Simulation summary

Q: What does r²SCAN give for vacancy-ordered double perovskite Cs2SnBr6 [Fm-3m, cubic]?
A: The total magnetic moment is 0.00 μB/formula unit.